Computed values

TiTaZn4 in F-43m; r²SCAN; nearest neighbours (Zn–Zn) 2.49 Å; nearest neighbours (Ta–Zn) 2.92 Å; nearest neighbours (Ti–Zn) 2.92 Å
La3CuAl3 in C2/m; r²SCAN; nearest neighbours (Cu–Al) 2.52 Å; nearest neighbours (Al–Al) 2.60 Å; nearest neighbours (La–Al) 3.15 Å; nearest neighbours (La–Cu) 3.19 Å
Ni6GeAs in P4/mmm; r²SCAN; nearest neighbours (Ni–Ni) 2.49 Å; nearest neighbours (Ni–As) 2.50 Å; nearest neighbours (Ni–Ge) 2.50 Å
Co2Ni in C2/m; r²SCAN; nearest neighbours (Co–Co) 2.45 Å; nearest neighbours (Co–Ni) 2.46 Å
ordered InTe0.5S2.5 in P1; r2SCAN+rVV10; nearest neighbours (Te–S) 2.35 Å; nearest neighbours (In–S) 2.41 Å
ZnPdBr6 in C2/m; r2SCAN+rVV10; nearest neighbours (Pd–Br) 2.48 Å; nearest neighbours (Zn–Br) 2.59 Å
Zr3Pd2Zn7 in R-3m; r²SCAN; nearest neighbours (Zn–Zn) 2.54 Å; nearest neighbours (Pd–Zn) 2.58 Å; nearest neighbours (Zr–Pd) 2.98 Å; nearest neighbours (Zr–Zn) 3.01 Å
La2ScPt4Zn3 in P-4m2; r²SCAN; nearest neighbours (Pt–Zn) 2.53 Å; nearest neighbours (Sc–Pt) 2.69 Å; nearest neighbours (La–Zn) 3.20 Å
Tl5Sn3Br12 in P-62m; r2SCAN+rVV10; nearest neighbours (Sn–Br) 2.89 Å; nearest neighbours (Tl–Br) 3.24 Å
Ac2ScInO6 in P21/c; r²SCAN; nearest neighbours (Sc–O) 2.10 Å; nearest neighbours (In–O) 2.17 Å; nearest neighbours (Ac–O) 2.50 Å
Nd3ScO6 in R-3; r²SCAN; nearest neighbours (Sc–O) 2.12 Å; nearest neighbours (Nd–O) 2.33 Å
BaCrN3 in Cmcm; r²SCAN; nearest neighbours (N–N) 1.29 Å; nearest neighbours (Cr–N) 1.78 Å; nearest neighbours (Ba–N) 2.86 Å
Ni3AuAs8 in R-3; r²SCAN; nearest neighbours (Ni–As) 2.38 Å; nearest neighbours (Au–As) 2.57 Å
SrPdCuSb2 in P4/nmm; r²SCAN; nearest neighbours (Cu–Sb) 2.57 Å; nearest neighbours (Pd–Sb) 2.70 Å; nearest neighbours (Sr–Pd) 3.44 Å
TaPd6Cu3 in P21/m; r²SCAN; nearest neighbours (Pd–Cu) 2.53 Å; nearest neighbours (Ta–Pd) 2.59 Å
VMn4Al3 in P4/mmm; r²SCAN; nearest neighbours (V–Mn) 2.60 Å; nearest neighbours (Mn–Al) 2.64 Å